K-phase YSiO<sub>2</sub>N in C2/c, No. 15, Mg-for-Y substitution, Wyck. 4e, frac. coords [0, 0.01, 0.25] | r2SCAN with HSE06 band edges (remark: further charges may be stable; By its imaginary polar vibration the perfect crystal would distort at 0 K, and these numbers are for the undistorted form) | zero phonon line (electron capture at charge 0) 4.24 eV | relaxation energy (electron capture at charge 0) 1.48 eV | mean phonon energy (electron capture at charge 0) 72 meV | classical barrier to nonradiative capture (electron capture at charge 0) 1.30 eV | emission peak if radiative (electron capture at charge 0) 2.77 eV | emission width at 300 K (electron capture at charge 0) 0.82 eV
Sr<sub>4</sub>Se<sub>3</sub>S in P4/mmm, No. 123, missing Se atom, 1c position, (x, y, z) = (0.5, 0.5, 0) | r2SCAN+rVV10 with HSE06 band edges (remark: further charges may be stable) | zero phonon line (electron capture at charge +2) 1.78 eV | relaxation energy (electron capture at charge +2) 0.51 eV | mean phonon energy (electron capture at charge +2) 17 meV | lower bound on the Huang Rhys factor (electron capture at charge +2) 30.2 | classical barrier to nonradiative capture (electron capture at charge +2) 0.79 eV | emission peak if radiative (electron capture at charge +2) 1.27 eV
Tm<sub>6</sub>UO<sub>12</sub> in R-3, No. 148, N-for-O substitution, 18f site, fractional coordinates 0.03, 0.2, 0.89 | r2SCAN with HSE06 band edges (remark: further charges may be stable) | zero phonon line (electron capture at charge 0) 2.10 eV | relaxation energy (electron capture at charge 0) 0.80 eV | mean phonon energy (electron capture at charge 0) 65 meV | lower bound on the Huang Rhys factor (electron capture at charge 0) 12.3 | classical barrier to nonradiative capture (electron capture at charge 0) 0.53 eV | emission peak if radiative (electron capture at charge 0) 1.30 eV
tetragonal SiS<sub>2</sub>, Al-for-Si substitution | r2SCAN with HSE06 band edges (remark: further charges may be stable) | zero phonon line (electron capture at charge 0) 3.26 eV | relaxation energy (electron capture at charge 0) 0.47 eV | mean phonon energy (electron capture at charge 0) 46 meV | lower bound on the Huang Rhys factor (electron capture at charge 0) 10.2 | classical barrier to nonradiative capture (electron capture at charge 0) 4.15 eV | emission peak if radiative (electron capture at charge 0) 2.79 eV
Hf<sub>3</sub>TiO<sub>8</sub> in P-1, No. 2, missing O atom, Wyckoff 2i, at 0.43 0.66 0.92 in direct coordinates | HSE (remark: further charges may be stable) | zero phonon line (hole capture at charge +1) 3.96 eV | relaxation energy (hole capture at charge +1) 1.41 eV | mean phonon energy (hole capture at charge +1) 45 meV | lower bound on the Huang Rhys factor (hole capture at charge +1) 31.4 | classical barrier to nonradiative capture (hole capture at charge +1) 1.16 eV | emission peak if radiative (hole capture at charge +1) 2.55 eV
HgZn<sub>2</sub>S<sub>3</sub> in Fdd2, No. 43, interstitial S | r2SCAN with HSE06 band edges | zero phonon line (electron capture at charge +1) 1.51 eV | relaxation energy (electron capture at charge +1) 0.56 eV | emission peak if radiative (electron capture at charge +1) 0.96 eV | emission width at 300 K (electron capture at charge +1) 0.42 eV
thortveitite-type In<sub>2</sub>Si<sub>2</sub>O<sub>7</sub>, Si-on-In antisite defect | r2SCAN with HSE06 band edges (remark: further charges may be stable) | zero phonon line (hole capture at charge 0) 4.13 eV | relaxation energy (hole capture at charge 0) 1.27 eV | mean phonon energy (hole capture at charge 0) 63 meV | lower bound on the Huang Rhys factor (hole capture at charge 0) 20.2 | classical barrier to nonradiative capture (hole capture at charge 0) 1.61 eV | emission peak if radiative (hole capture at charge 0) 2.86 eV
BeGeN2 in Pna21, Ge on Be's site | r2SCAN with HSE06 band edges (remark: further charges may be stable) | zero phonon line (hole capture at charge 0) 3.72 eV | mean phonon energy (hole capture at charge 0) 69 meV | emission peak if radiative (hole capture at charge 0) 2.51 eV
Sr3WN4 in Pmn21, W vacancy | r2SCAN with HSE06 band edges | zero phonon line (hole capture at charge 0) 1.70 eV | relaxation energy (hole capture at charge 0) 0.88 eV | emission peak if radiative (hole capture at charge 0) 0.83 eV | emission width at 300 K (hole capture at charge 0) 0.53 eV
Y<sub>4</sub>GeO<sub>8</sub> in Pnma, No. 62, missing Ge atom | r2SCAN with HSE06 band edges | zero phonon line (electron capture at charge -3) 2.63 eV | relaxation energy (electron capture at charge -3) 1.04 eV | mean phonon energy (electron capture at charge -3) 53 meV | classical barrier to nonradiative capture (electron capture at charge -3) 0.60 eV | emission peak if radiative (electron capture at charge -3) 1.59 eV | emission width at 300 K (electron capture at charge -3) 0.63 eV
diamond (C), substitutional Pd atom | DD-RSH-CAM | zero phonon line (electron capture at charge +1) 3.06 eV | relaxation energy (electron capture at charge +1) 0.29 eV | mean phonon energy (electron capture at charge +1) 83 meV | lower bound on the Huang Rhys factor (electron capture at charge +1) 3.6 | classical barrier to nonradiative capture (electron capture at charge +1) 6.47 eV | emission peak if radiative (electron capture at charge +1) 2.76 eV
In2MoO4(TeO3)2 in P21/c, N on O's site, site 4e at 0.08 0.05 0.33 | r2SCAN+rVV10 with HSE06 band edges | zero phonon line (electron capture at charge 0) 2.42 eV | relaxation energy (electron capture at charge 0) 1.17 eV | mean phonon energy (electron capture at charge 0) 48 meV | lower bound on the Huang Rhys factor (electron capture at charge 0) 24.5 | classical barrier to nonradiative capture (electron capture at charge 0) 0.34 eV | emission peak if radiative (electron capture at charge 0) 1.26 eV
Cd<sub>2</sub>ZnTe<sub>2</sub>Se in Cmc2<sub>1</sub>, No. 36, missing Se atom | r2SCAN+rVV10 with HSE06 band edges | zero phonon line (hole capture at charge +1) 0.91 eV | mean phonon energy (hole capture at charge +1) 7 meV | classical barrier to nonradiative capture (hole capture at charge +1) 0.00 eV
alpha-FeP<sub>4</sub> in P2<sub>1</sub>/c, No. 14, missing P atom, Wyck. 4e, frac. coords [0.35, 0.11, 0.15] | r2SCAN with HSE06 band edges (remark: further charges may be stable) | zero phonon line (hole capture at charge -1) 1.14 eV | relaxation energy (hole capture at charge -1) 0.11 eV | mean phonon energy (hole capture at charge -1) 35 meV | lower bound on the Huang Rhys factor (hole capture at charge -1) 3.3 | classical barrier to nonradiative capture (hole capture at charge -1) 2.29 eV | emission peak if radiative (hole capture at charge -1) 1.02 eV
GeS<sub>2</sub> in I-42d, No. 122, missing S atom | r2SCAN with HSE06 band edges | zero phonon line (hole capture at charge -1) 2.28 eV | relaxation energy (hole capture at charge -1) 0.59 eV | mean phonon energy (hole capture at charge -1) 27 meV | lower bound on the Huang Rhys factor (hole capture at charge -1) 22.3 | classical barrier to nonradiative capture (hole capture at charge -1) 1.20 eV | emission peak if radiative (hole capture at charge -1) 1.69 eV
Rb<sub>6</sub>InP<sub>3</sub>S<sub>14</sub> in C2/c, No. 15, F-for-S substitution, 8f site, fractional coordinates 0.07, 0.05, 0.35 | r2SCAN+rVV10 with HSE06 band edges | zero phonon line (hole capture at charge -1) 1.78 eV | relaxation energy (hole capture at charge -1) 1.15 eV | emission peak if radiative (hole capture at charge -1) 0.63 eV | emission width at 300 K (hole capture at charge -1) 0.59 eV
O-form P<sub>2</sub>O<sub>5</sub>, S-for-O substitution, on the 16b lattice site at 0.08, 0.31, 0.02 | r2SCAN with HSE06 band edges (remark: further charges may be stable) | zero phonon line (electron capture at charge +1) 5.75 eV | mean phonon energy (electron capture at charge +1) 75 meV | emission peak if radiative (electron capture at charge +1) 4.06 eV
DyMoO<sub>4</sub>Cl in C2/m, No. 12, Zr-for-Dy substitution | r2SCAN with HSE06 band edges (remark: further charges may be stable) | zero phonon line (hole capture at charge 0) 2.38 eV | relaxation energy (hole capture at charge 0) 1.22 eV | mean phonon energy (hole capture at charge 0) 66 meV | lower bound on the Huang Rhys factor (hole capture at charge 0) 18.5 | classical barrier to nonradiative capture (hole capture at charge 0) 0.28 eV | emission peak if radiative (hole capture at charge 0) 1.16 eV
Ca<sub>2</sub>ZnN<sub>2</sub> in I4/mmm, No. 139, missing Ca atom | r2SCAN with HSE06 band edges (remark: further charges may be stable) | zero phonon line (electron capture at charge +2) 0.86 eV | relaxation energy (electron capture at charge +2) 0.31 eV | mean phonon energy (electron capture at charge +2) 65 meV | lower bound on the Huang Rhys factor (electron capture at charge +2) 4.8 | classical barrier to nonradiative capture (electron capture at charge +2) 0.25 eV | emission peak if radiative (electron capture at charge +2) 0.55 eV
SrWON<sub>2</sub> in P1, No. 1, missing W atom, crystallographic site 1a located at 0.64, 0.62, 0.11 | r2SCAN with HSE06 band edges (remark: further charges may be stable) | zero phonon line (hole capture at charge -2) 1.08 eV | relaxation energy (hole capture at charge -2) 0.29 eV | mean phonon energy (hole capture at charge -2) 58 meV | emission peak if radiative (hole capture at charge -2) 0.79 eV
β-ZnP<sub>2</sub> in P2<sub>1</sub>/c, No. 14, Ge-for-P substitution, Wyck. 4e, frac. coords [0.08, 0.74, 0.89] | r2SCAN with HSE06 band edges (remark: further charges may be stable) | zero phonon line (hole capture at charge -1) 0.97 eV | relaxation energy (hole capture at charge -1) 0.14 eV | mean phonon energy (hole capture at charge -1) 30 meV | lower bound on the Huang Rhys factor (hole capture at charge -1) 4.8 | classical barrier to nonradiative capture (hole capture at charge -1) 1.21 eV | emission peak if radiative (hole capture at charge -1) 0.83 eV
Sr2(CN2)Cl2 in C2/m, N on Cl's site | r2SCAN with HSE06 band edges (remark: further charges may be stable) | zero phonon line (electron capture at charge 0) 2.94 eV | relaxation energy (electron capture at charge 0) 1.31 eV | mean phonon energy (electron capture at charge 0) 23 meV | lower bound on the Huang Rhys factor (electron capture at charge 0) 57.0 | classical barrier to nonradiative capture (electron capture at charge 0) 0.50 eV | emission peak if radiative (electron capture at charge 0) 1.63 eV
MoS<sub>2</sub> in P6<sub>3</sub>/mmc, No. 194, Ni-for-Mo substitution | r2SCAN+rVV10 with HSE06 band edges (remark: The perfect crystal gains by a distortion that a defect or a carrier set off in another calculation, so it is probably unstable at 0 K, and these numbers are for the undistorted form) | zero phonon line (hole capture at charge -1) 0.95 eV | relaxation energy (hole capture at charge -1) 0.07 eV | emission peak if radiative (hole capture at charge -1) 0.88 eV | emission width at 300 K (hole capture at charge -1) 0.14 eV
defect chalcopyrite CdAl2Te4 in I-4, Al vacancy, site 2b at 0 0 0.5 | r2SCAN+rVV10 with HSE06 band edges (remark: further charges may be stable) | zero phonon line (electron capture at charge -2) 0.83 eV | relaxation energy (electron capture at charge -2) 0.24 eV | mean phonon energy (electron capture at charge -2) 24 meV | lower bound on the Huang Rhys factor (electron capture at charge -2) 10.0 | classical barrier to nonradiative capture (electron capture at charge -2) 0.37 eV | emission peak if radiative (electron capture at charge -2) 0.59 eV
C<sub>10</sub>H<sub>12</sub>La<sub>2</sub>O<sub>16</sub> in P2<sub>1</sub>/c, No. 14, N-for-O substitution, Wyck. 4e, frac. coords [0.03, 0.7, 0.1] | r2SCAN+rVV10 with HSE06 band edges | zero phonon line (hole capture at charge -1) 3.35 eV | relaxation energy (hole capture at charge -1) 0.99 eV | mean phonon energy (hole capture at charge -1) 84 meV | lower bound on the Huang Rhys factor (hole capture at charge -1) 11.8 | classical barrier to nonradiative capture (hole capture at charge -1) 1.40 eV | emission peak if radiative (hole capture at charge -1) 2.36 eV
MgAl<sub>2</sub>TiO<sub>6</sub> in R3, No. 146, missing O atom, on the 9b lattice site at 0.06, 0.7, 0.28 | r2SCAN with HSE06 band edges (remark: further charges may be stable) | zero phonon line (hole capture at charge +1) 3.43 eV | relaxation energy (hole capture at charge +1) 1.14 eV | mean phonon energy (hole capture at charge +1) 68 meV | lower bound on the Huang Rhys factor (hole capture at charge +1) 16.8 | classical barrier to nonradiative capture (hole capture at charge +1) 1.15 eV | emission peak if radiative (hole capture at charge +1) 2.29 eV
ScGa<sub>7</sub>N<sub>8</sub> in Cm, No. 8, Ga-on-N antisite defect, crystallographic site 2a located at 0.69, 0, 0.0 | r2SCAN with HSE06 band edges (remark: further charges may be stable) | zero phonon line (electron capture at charge +4) 1.74 eV
GaAl<sub>3</sub>O<sub>6</sub> in R-3, No. 148, Co-for-Ga substitution | r2SCAN with HSE06 band edges | zero phonon line (electron capture at charge +1) 5.32 eV | relaxation energy (electron capture at charge +1) 0.86 eV | mean phonon energy (electron capture at charge +1) 86 meV | lower bound on the Huang Rhys factor (electron capture at charge +1) 9.9 | classical barrier to nonradiative capture (electron capture at charge +1) 5.81 eV | emission peak if radiative (electron capture at charge +1) 4.46 eV
hexagonal BN, Ti interstitial | r2SCAN+rVV10 with HSE06 band edges | zero phonon line (hole capture at charge 0) 3.86 eV | relaxation energy (hole capture at charge 0) 0.49 eV | mean phonon energy (hole capture at charge 0) 106 meV | lower bound on the Huang Rhys factor (hole capture at charge 0) 4.6 | classical barrier to nonradiative capture (hole capture at charge 0) 5.88 eV | emission peak if radiative (hole capture at charge 0) 3.38 eV
MgZnS<sub>2</sub> in Pmc2<sub>1</sub>, No. 26, Li-for-Zn substitution | r2SCAN with HSE06 band edges | zero phonon line (electron capture at charge 0) 3.10 eV | relaxation energy (electron capture at charge 0) 0.64 eV | mean phonon energy (electron capture at charge 0) 32 meV | lower bound on the Huang Rhys factor (electron capture at charge 0) 19.9 | classical barrier to nonradiative capture (electron capture at charge 0) 2.36 eV | emission peak if radiative (electron capture at charge 0) 2.46 eV
huanzalaite (MgWO<sub>4</sub>), F-for-O substitution, 4g site at (0.28, 0.39, 0.06) | r2SCAN with HSE06 band edges (remark: further charges may be stable) | zero phonon line (hole capture at charge 0) 3.64 eV | relaxation energy (hole capture at charge 0) 0.94 eV | mean phonon energy (hole capture at charge 0) 84 meV | lower bound on the Huang Rhys factor (hole capture at charge 0) 11.3 | classical barrier to nonradiative capture (hole capture at charge 0) 1.92 eV | emission peak if radiative (hole capture at charge 0) 2.69 eV
RbAgSe4 in P212121, I on Se's site, site 4a at 0.19 0.86 0.1 | r2SCAN+rVV10 with HSE06 band edges | zero phonon line (hole capture at charge -1) 1.02 eV | relaxation energy (hole capture at charge -1) 0.47 eV | mean phonon energy (hole capture at charge -1) 7 meV | lower bound on the Huang Rhys factor (hole capture at charge -1) 69.4 | classical barrier to nonradiative capture (hole capture at charge -1) 0.16 eV | emission peak if radiative (hole capture at charge -1) 0.55 eV